Calculations on Ca3Sn2S7 [No. 55] with r2SCAN shifted to the HSE06 gap yield a refractive index at long wavelengths of 2.52, an electronic permittivity of 6.33, a refractive index at 589 nm of 2.78, a birefringence at long wavelengths of 0.175, a birefringence at 589 nm of 0.246 and an onset of direct absorption at 1 per μm of 1.86 eV. With r²SCAN, we obtain for ScNi5Ge2 [No. 71] a formation energy of -0.4 eV/atom. With r2SCAN with HSE06 band edges, we obtain for the CrB2–6H-SiC(000-1) interface (remark: this method failed its lab check) an electron barrier of 0.66 eV and a hole barrier of 2.25 eV. With r²SCAN, we obtain for MgAg2Au [P4/mmm] a states at the Fermi level per eV per atom of its element (Ag 4d) of 0.042 and a states at the Fermi level per eV per atom of its element (Au 5d) of 0.061. With HSE06 + spin-orbit coupling, we obtain for conduction electrons in Bi3O4F [No. 166] a Seebeck coefficient at 300 K (doping 1e+18 per cm³) of -646 μV/K, a Seebeck coefficient at 300 K (doping 1e+19 per cm³) of -448 μV/K, a Seebeck coefficient at 300 K (doping 1e+20 per cm³) of -253 μV/K and a Seebeck coefficient at 300 K (doping 1e+21 per cm³) of -87 μV/K. Calculations on cubic InAs(110)/cubic ZnS(110) with r2SCAN+rVV10 with HSE06 band edges yield a valence offset (film less substrate) of 1.41 eV and a conduction offset (film less substrate) of -1.70 eV. Calculations on PdPt10In6 [No. 12] with r²SCAN yield a field gradient Vzz (Pd) of 9.77 ×10²¹ V/m², a quadrupole coupling size (Pd) of 156 MHz and a highest NQR line (Pd) of 46.6 MHz. With r2SCAN+rVV10, we obtain for La4Sb2N2S [No. 12] a formation energy of -1.7 eV/atom. With r2SCAN+rVV10 with HSE06 band edges, we obtain for phosphorus at the silicon position in Cu2MgSiTe3S [No. 8] (at the chemical potential limit most favorable to the defect) a formation energy with Fermi level at valence band top (charge +1) of 1.35 eV, a formation energy with Fermi level at valence band top (charge 0) of 2.14 eV and a formation energy with Fermi level at valence band top (charge -1) of 3.23 eV. With r²SCAN, we obtain for Ba6Lu2W3O18 [No. 166] an electron Frohlich coupling of 5.35 and a mean longitudinal polar phonon of 59 meV. Calculations on MgZrRhPt [F-43m] with r²SCAN yield an electrons per atom (filled shells, Zr 4d) of 3.0, a band centre from the Fermi level (filled shells, Zr 4d) of -3.26 eV, an electrons per atom (filled shells, Rh 4d) of 8.6, a band centre from the Fermi level (filled shells, Rh 4d) of -2.69 eV, an electrons per atom (filled shells, Pt 5d) of 9.0 and a band centre from the Fermi level (filled shells, Pt 5d) of -4.13 eV. With r2SCAN+rVV10, we obtain for TiP2Se6 [R3] (at 300 K) a median speed (heat carriers along the best direction) of 1.7 km/s and a median lifetime (heat carriers along the best direction) of 21 ps.